Computed values

| Compound | Symmetry | Theory | Largest electronic linear electro-optic coefficient r^el [pm/V] |
|---|---|---|---|
| SrAu2F12 | No. 115 | r²SCAN and r²SCAN+rVV10 | 0.35 |
| Ta2O5 | C2 | r²SCAN | 1.03 |